Calculated properties

[r2SCAN meta-GGA] LaMg3Pd in P2_1/m: CIE 1976 lightness = 84, CIE 1976 a* coordinate = 0.00, b* value = 5, CIELAB chroma C* = 5
[r2SCAN meta-GGA] Al2IrPd2PtTi2 in P-4m2: real part of the dielectric function at 633 nm = 2.6, imaginary part of the dielectric constant at a wavelength of 633 nm = 11
[r2SCAN meta-GGA] (100) N3WY surface in Ama2, outermost layer N3WY, subsurface N3WY, from the bulk band edges: surface ionization potential (IP) = 4.77 eV
[r2SCAN meta-GGA] CuSc5S8 in F-43m: hull distance = 40 meV per atom, E_coh per atom = 5.36 eV atom⁻¹, D_calc = 3.06 g/cc
[HSE06 + SOC] Mg4N12P6Te in I-43m, holes in the valence band: maximum PF/τ at 300 K = 8.8 ×10¹⁰ W/(m K² s), maximum PF/τ at 600 K = 8.9 ×10¹⁰ W/(m K² s), maximum PF/τ at 900 K = 7.1 ×10¹⁰ W/(m K² s)
[optB88-vdW] half-Heusler RhScTe: formation energy = -1.04 eV atom⁻¹
[r²SCAN+rVV10] ordered TlHg0.5Zn0.5Cl3 in C2/m: V_zz(Tl) = -2.58 ×10²¹ V/m², (V_xx − V_yy)/V_zz at the Tl site = 0.07, V_zz(Zn) = 7.28 ×10²¹ V/m², (V_xx − V_yy)/V_zz at the Zn site = 0.05, abs(C_Q) for Zn = 21.5 MHz, highest ν_NQR(Zn) = 6.44 MHz
[r2SCAN meta-GGA] Mg3Sc2Zr3 in Amm2: Sc 3d orbital occupancy per atom = 1.9, occupied Sc 3d band centre relative to E_F = -1.04 eV, Zr 4d orbital occupancy per atom = 3.4, occupied Zr 4d band centre relative to E_F = -1.14 eV
[r2SCAN meta-GGA] CdO7Rb4Si2 in P-1: V_zz(Cd) = 31.7 ×10²¹ V/m², (V_xx − V_yy)/V_zz at the Cd site = 0.38, V_zz(Si) = -3.41 ×10²¹ V/m², (V_xx − V_yy)/V_zz at the Si site = 0.68
[r2SCAN meta-GGA] BiNa3S6Tm2 in C2/m: shortest Tm–S bond length = 2.71 Å, shortest Bi–S bond length = 2.81 Å, shortest Na–S bond length = 2.85 Å
[r²SCAN+rVV10] As3SnTe6 in P2_1/m: As 4p orbital occupancy per atom = 3.0, occupied As 4p band centre relative to E_F = -3.92 eV, Te 5s orbital occupancy per atom = 1.9, occupied Te 5s band centre relative to E_F = -11.05 eV, Te 5p orbital occupancy per atom = 4.1, occupied Te 5p band centre relative to E_F = -2.66 eV
[r2SCAN meta-GGA] Co4Sn5 in Fmmm: volume = 17.4 Å3/atom
[r²SCAN+U] Ni3O6Tl in C2/m: formation energy = -0.89 eV atom⁻¹
[r2SCAN meta-GGA] S2SnTi in R-3m: mean Bader charge on titanium atoms = 1.76 e, mean Bader charge on tin atoms = 0.41 e, mean Bader charge on sulfur atoms = -1.09 e
[r2SCAN meta-GGA] GaIr2Zr2 in Immm: volume = 18.0 Å3/atom
[r2SCAN meta-GGA] C2Sc3 in R-3c: G-modulus = 65.2 GPa, tensile modulus = 168 GPa, Poisson ratio = 0.29, D_calc = 3.46 g/cc, K = 131 GPa, universal elastic anisotropy index = 0.07